Computed values

We ran r2SCAN+rVV10 on P6₃/mmc Dy (101̄0) deposited on P4/nmm LaCuOS (001) (remark: this method failed a lab check: work of separation) and found that its work of separation per unit area is 2.80 J/m².
We ran r2SCAN+rVV10 on Fm3̄m Al (111) deposited on F4̄3m AlSb (110) (remark: this method failed a lab check: work of separation) and found that its work of separation per unit area is 0.894 J/m².
When Pm3̄m KMgF₃ (100) deposited on Fm3̄m NaCl (100) is calculated with r2SCAN+rVV10, the work of separation per unit area is 0.765 J/m², the minimum distance across the interface d_min is 2.50 Å and the interface dipole potential step ΔV is -0.388 eV.
When P6/mmm YSi₂ (112̄0) deposited on P2₁/c BaO₂H₂ (001) is calculated with r2SCAN+rVV10 (remark: this method failed a lab check: work of separation), the work of separation per unit area is 1.00 J/m².
When Pnma Fe₃C (011) deposited on R3̄c LaAlO₃ (112̄0) is calculated with r2SCAN+rVV10 (remark: this method failed a lab check: work of separation), the work of separation per unit area is 1.44 J/m².
When P63/mcm Ti5Si3(10-10) on P63mc MgTe(11-20) is calculated with r2SCAN+rVV10 (remark: this method failed a lab check: work of separation), the work of separation per unit area is 1.43 J/m².
When R-3m Cs2O(0001) on I4/mmm SrO2(001) is calculated with r2SCAN+rVV10, the work of separation per unit area is 0.281 J/m², the minimum distance across the interface d_min is 3.07 Å and the interface dipole potential step ΔV is -0.297 eV.
When I4/mmm SrGa₄ (101) deposited on P4̄2₁c Pd₄Se (100) is calculated with r2SCAN+rVV10, the work of separation per unit area is 3.48 J/m², the minimum distance across the interface d_min is 2.40 Å and the work function of SrGa₄ minus that of Pd₄Se is -0.63 eV.
We ran r2SCAN+rVV10 on Ibam Ba₂ZnAs₂ (010) deposited on Fm3̄m SrTe (100) and found that its work of separation per unit area is 0.763 J/m², its minimum distance across the interface d_min is 3.37 Å and its interface dipole potential step ΔV is -0.844 eV.
We ran r2SCAN+rVV10 on P6₃/mmc BN (0001) deposited on F4̄3m BeTe (110) and found that its work of separation per unit area is 0.235 J/m², its minimum distance across the interface d_min is 3.56 Å and its interface dipole potential step ΔV is -0.125 eV.
When Ru (0001) on top of TaN-terminated tungsten carbide-type TaN (101̄1) is calculated with r2SCAN+rVV10, the interface separation energy is 4.10 J/m², the work of adhesion (capped at twice the metal surface energy) is 4.10 J/m², the equilibrium contact angle is 74.6 degrees and the interfacial spacing d is 2.07 Å.
When Tl(0001) on TaN-ended TaN(10−11) (tungsten carbide structure) is calculated with r2SCAN+rVV10, the interface separation energy is 1.42 J/m², the work of adhesion (capped at twice the metal surface energy) is 0.94 J/m², the equilibrium contact angle is 0 degrees and the interfacial spacing d is 2.56 Å.
We ran r2SCAN+rVV10 on P6/mmm YSi₂ (101̄0) deposited on Pa3̄ CoS₂ (100) and found that its work of separation per unit area is 1.37 J/m², its minimum distance across the interface d_min is 2.32 Å and its work function of YSi₂ minus that of CoS₂ is -0.28 eV.
When Pa3̄ MgTe₂ (100) deposited on I4̄2m Cu₂HgSiTe₄ (110) is calculated with r2SCAN+rVV10, the work of separation per unit area is 0.38 J/m², the minimum distance across the interface d_min is 2.49 Å and the interface dipole potential step ΔV is -0.11 eV.
When C2/m NbSb2(20-1) on R-3m Y2C(0001) is calculated with r2SCAN+rVV10, the work of separation per unit area is 2.59 J/m², the minimum distance across the interface d_min is 2.96 Å and the work function of NbSb₂ minus that of Y₂C is 0.85 eV.
We ran r2SCAN+rVV10 on Mo (110) on top of Y₂Si₂O₇ (111) (remark: this method failed a lab check: a work of adhesion's change between two substrates) and found that its interface separation energy is 1.47 J/m², its work of adhesion (capped at twice the metal surface energy) is 1.47 J/m² and its equilibrium contact angle is 124 degrees.
We ran r2SCAN+rVV10 on R3̄c Ga₂O₃ (0001) deposited on F4̄3m InP (111)B and found that its work of separation per unit area is 1.48 J/m², its minimum distance across the interface d_min is 2.07 Å and its interface dipole potential step ΔV is 0.780 eV.
When Pm3̄m MgAu (110) deposited on Imma Zn₂SnO₄ (001) [spinel (100)] is calculated with r2SCAN+rVV10 (remark: this method failed a lab check: work of separation), the work of separation per unit area is 1.99 J/m².
We ran r2SCAN+rVV10 on I4̄2d CuAlSe₂ (101) deposited on I4̄2d ZnSnP₂ (101), lattice match 2 and found that its work of separation per unit interface area is 1.13 J/m² and its closest atomic contact across the interface is 2.17 Å.
When Pnma PtGe (101) deposited on Pmmn Cu₃Sn (021) is calculated with r2SCAN+rVV10, the work of separation per unit area is 2.27 J/m², the minimum distance across the interface d_min is 2.38 Å and the work function of PtGe minus that of Cu₃Sn is 0.46 eV.
When F4̄3m InAs (111)A deposited on Fm3̄m Li₂O (111) is calculated with r2SCAN+rVV10, the work of separation per unit area is 0.533 J/m², the minimum distance across the interface d_min is 2.42 Å and the interface dipole potential step ΔV is 1.77 eV.
When P6₃mc BeO (101̄0) deposited on Pnma YAlO₃ (110) is calculated with r2SCAN+rVV10, the work of separation per unit area is 1.90 J/m², the minimum distance across the interface d_min is 1.63 Å and the interface dipole potential step ΔV is 1.90 eV.
When P6₄22 TaSi₂ (101̄0) deposited on Fm3̄m Ir₂P (110) is calculated with r2SCAN+rVV10, the work of separation per unit area is 4.05 J/m², the minimum distance across the interface d_min is 2.27 Å and the work function of TaSi₂ minus that of Ir₂P is -1.27 eV.
When P4₂/m La₂Pd₂O₅ (100) deposited on I4₁/a SrZnF₄ (101) is calculated with r2SCAN+rVV10, the work of separation per unit area is 1.54 J/m², the minimum distance across the interface d_min is 1.85 Å and the interface dipole potential step ΔV is -0.60 eV.